a dielectric-dependent hybrid with spin–orbit coupling predicts that β-(Al0.125Ga0.875)2O3/β-(Al0.75In0.25)2O3 grown on β-Al0.5Ga1.5O3(001) (remark: this method failed a lab check: barrier for holes) has a hole barrier from the first layer into the second layer of 0.245 eV.
PBEsol gives Fe6Al3VSi2 (Cmmm, #65) (-0.8% uniaxial strain parallel to [001]) a cell volume per atom of 10.9 Å³/atom.
r2SCAN+rVV10 and r2SCAN gives AgZnGaTe3 (Cm, #8) a Fröhlich α (electrons) of 0.149, a polaron binding energy for electrons of 3.6 meV, an electron polaron effective mass of 0.092 m_0, a hole polaron coupling constant (Froehlich alpha) of 0.483, a hole polaron binding energy of 12 meV and a mean LO phonon frequency ω_LO of 24 meV.
HSEsol gives ordered Mg0.75Cd0.25S (P-43m, #215) a cell volume per atom of 22.8 Å³/atom.
HSE06 predicts that CaLaON (R3m) has a calculated E_g of 2.90 eV.
r2SCAN predicts that TlNi2S2 (I4/mmm) has a L* value of 66, a CIELAB red-green coordinate a* of -12 and a CIELAB chroma C* of 14.
r2SCAN predicts that MgCd4S2Se3 (R3m, #160) has a lowest zone-center optical phonon frequency (negative if imaginary) of 25.42 1/cm.
r2SCAN predicts that CrSi2 (P4/mmm) (remark: not the ground state) has a formation energy from the elements of -0.10 eV/atom. Experimentally, CrSi2 (P6222) has a formation enthalpy of -23.1 kcal/mol (298 K).
r2SCAN predicts that Ba2Rh3Sn (R-3m, #166) has a N(E_F) including spin-orbit coupling of 0.49 per eV per atom.
r2SCAN gives LaAu2Ga2 (I4/mmm, #139) a modulus of rigidity of 29.0 GPa, an E-modulus of 79.4 GPa, a Poisson's ratio ν of 0.37, a crystal density of 10.6 g/cm³, an inverse volume compressibility of 100 GPa and a universal anisotropy index (5G_V/G_R + K_V/K_R − 6) of 1.4.
LDA gives Zr2Ni3 (Cmce, #64) a density of states within about 0.2 eV of the Fermi energy of 1.098 states/eV per atom.
r2SCAN+rVV10 with HSE06 band edges predicts that the Mg vacancy in ordered Mg0.25Cd0.75Te (I-42m, #121) (at the allowed chemical potentials that minimize its formation energy) (remark: further charges may be stable) has a charge-state +3 formation energy (E_F at the VB maximum) of 1.68 eV, a charge-state +2 formation energy (E_F at the VB maximum) of 1.58 eV, a charge-state 0 formation energy (E_F at the VB maximum) of 1.95 eV, a charge-state -1 formation energy (E_F at the VB maximum) of 2.33 eV and a charge-state -2 formation energy (E_F at the VB maximum) of 3.22 eV.
r2SCAN gives LaMgIr2Ga2 (P-3m1, #164) an unscreened free-carrier plasma energy ħω_p of 4.78 eV, a smallest principal value of unscreened ħω_p of 2.83 eV, a lowest plasmon energy ħω_pl of 14.06 eV, a plasmonic quality factor −ε_1/ε_2 at 633 nm of 0.03, a solar absorptance at zero transmittance of 39 % and a visible light transmission (VLT) through a 10 nm film of 22 %.
PBEsol+DMFT predicts that Ti3VW2Rh3Ga3 (Imm2, #44) (remark: not the ground state) has a largest paramagnetic-state d-shell local moment at long times of 2.847 μB and a largest instantaneous d-shell magnetic moment of 3.143 μB.
r2SCAN with spin–orbit coupling predicts that CB electrons in Ba2Cu3P4 (Ibam, #72) (remark: The undoped crystal's own electrons and holes change the coefficient by 10 μV/K or more up to 10²¹ per cm³ at 300 K, up to 10²¹ at 600 K and up to 10²¹ at 900 K, and the second set's often at heavier doping and lower temperature too. Those values, of which some even have their sign reversed, hang on the overlap, and on giving electrons and holes the same relaxation time. r2SCAN can close a real gap. HSE06 gives these bands no gap) has a Seebeck coefficient at 900 K and a carrier concentration of 1e+18 cm⁻³ of 1 μV K⁻¹, a Seebeck coefficient at 900 K and a carrier concentration of 1e+19 cm⁻³ of 1 μV K⁻¹, a Seebeck coefficient at 900 K and a carrier concentration of 1e+20 cm⁻³ of 2 μV K⁻¹ and a Seebeck coefficient at 900 K and a carrier concentration of 1e+21 cm⁻³ of 14 μV K⁻¹.
r2SCAN predicts that Zr2NiIr (Amm2) has an electric field gradient (EFG) V_zz at nickel nuclei of 3.95 ×10²¹ V/m², an electric field gradient asymmetry η at the nickel nucleus of 0.43, an unsigned quadrupole coupling constant (QCC) of Ni of 15.5 MHz and a highest Ni NQR frequency of 7.98 MHz.